First-principles data

With r²SCAN+rVV10, we obtain for C12H26Cl2N2O2 in P-1 a 11 component of the elastic stiffness tensor in Voigt notation of 22.7 GPa, a 12 component of the elastic stiffness tensor in Voigt notation of 15.4 GPa, a 13 component of the elastic stiffness tensor in Voigt notation of 8.8 GPa, a 22 component of the elastic stiffness tensor in Voigt notation of 31.5 GPa, a 23 component of the elastic stiffness tensor in Voigt notation of 14.3 GPa and a 33 component of the elastic stiffness tensor in Voigt notation of 24.9 GPa. Calculations on NbO(N2H6)F5·H2O in Pnma with r²SCAN+rVV10 shifted to the HSE06 gap yield a refractive index along the a axis at 589 nm of 1.63, a refractive index along the b axis at 589 nm of 1.58 and a refractive index for 589 nm light polarised parallel to the c-axis of 1.62.